VAuS2 (R-3m), at 10 GPa / r²SCAN / change in volume -8.524 %